## monoclinic Ni4CoBa2Ge4 [C2/m]
r2SCAN results
plasma frequency: 1.97 eV
rms band velocity at the Fermi level: 2.25 ×10⁵ m/s
resistivity–mean free path product (ρλ): 31.4 ×10⁻¹⁶ Ω m²
plasma frequency along the direction where it is lowest: 1.52 eV
largest principal plasma frequency: 2.20 eV
resistivity–mean free path product along the best axis: 26.7 ×10⁻¹⁶ Ω m²

## B2 KBr, at 300 K
r2SCAN+rVV10 results
κ_lat: 1.5 W m-1 K-1
lattice contribution to thermal conductivity in the isotopically pure limit: 1.5 W m-1 K-1
lattice thermal conductivity of a polycrystal with 100 nm grains: 1.3 W m-1 K-1
phonon thermal diffusivity: 1.1 mm²/s
volumetric heat capacity at constant volume: 1.34 MJ/(m³ K)
anharmonic linewidth/frequency (heat-capacity-weighted, %): 7.3
lab value: KBr (Fm-3m): thermal conductivity = 3.8 W/(m K) (polycrystal, 273 K, pressed at 8000 atm)

## triclinic Ru2HgKO8 [P-1]
r2SCAN results
CBM effective mass: 3.60 m_e

## monoclinic HfGe2O6 [C2/c], (100) surface plane, top layer O, then Hf, from the bulk band edges
r2SCAN results
surface EA: 3.49 eV

## orthorhombic CuPd3Ti [Cmcm]
r2SCAN results
3d-projected local density of states at the Fermi level per eV per titanium atom: 0.81
4d-projected local density of states at the Fermi level per eV per palladium atom: 0.16
3d-projected local density of states at the Fermi level per eV per copper atom: 0.086

## hexagonal Rh6ZrGe4 [P-6m2], neutral rhodium vacancy (5-fold site), 33-atom cell, from the pure elements
HSE06 results
remark: doubtful: it includes the strain energy of another functional's geometry
defect formation enthalpy ΔH_f: 1.94 eV

## triclinic AlIn [P-1], on the lattice of InSn
WC results
calculated energy gap: 0.00 eV

## α-YSF [P4/nmm], interstitial F
r2SCAN with HSE06 band edges results
transition level (+/-) above E_v: 1.85 eV
transition level (+/-) below E_c: 0.44 eV

## orthorhombic As2Se5 [Fdd2]
r2SCAN+rVV10 results
stiffness matrix element C44: 6.8 GPa
stiffness matrix element C55: 14.0 GPa
stiffness matrix element C66: 7.8 GPa

## monoclinic Mn3O2F4 [C2]
r2SCAN+U results
energy above the hull (EAH): 39 meV per atom
density: 4.35 g cm⁻³

## hexagonal RuTc3 [P63/mmc]
r2SCAN results
bare intraband plasma frequency ħω_p: 7.36 eV
smallest eigenvalue of the unscreened plasma frequency tensor: 6.59 eV
energy of the lowest-lying plasmon: 11.05 eV
solar absorptivity of the opaque material: 30 %
visible light transmittance of a 10 nm film: 10 %
spectral width of the indefinite-permittivity range: 0.00 eV

## tetragonal Sn4Ga3InBa2 [P-4m2]
r2SCAN results
minimum Ga–Sn interatomic distance: 2.72 Å
minimum In–Sn interatomic distance: 2.93 Å
minimum Ba–Sn interatomic distance: 3.69 Å

## NbRh2 [I4/mmm]
PBEsol results
V/N: 14.8 Å3/atom

## PbFCl-type NdSF
HSE06+SOC results
net magnetic moment μ: 0.98 μB/atom

## monoclinic NbRbS6 [Cc]
r2SCAN+rVV10 results
electron DOS effective mass: 6.4 m_e
N_c at 300 K: 4.1e+20 per cm³
splitting between the lowest and second-lowest conduction bands: 0.05 eV
effective mass of holes: 5.3 m_e
valence-band density-of-states effective mass: 7.0 m_e
hole effective density of states (Nv) at 300 K: 4.6e+20 per cm³

## RbMnP3O9 [Pnma]
HSE06 results
maximum absolute local magnetic moment on Mn (atomic-sphere integration): 4.27 μB